formula	space group	theory	result
Ba2Sr3CaMg2Si4O16	P3m1, no. 156	r2SCAN meta-GGA	field gradient Vzz (Ca) -2.83 ×10²¹ V/m²; field gradient's asymmetry (Ca) 0.00; quadrupole coupling size (Ca) 2.79 MHz; highest NQR line (Ca) 0.597 MHz
Ti2Fe3	I4/mmm, no. 139	r2SCAN meta-GGA	permittivity at 633 nm (ε1) 3.9; permittivity at 633 nm (ε2) 21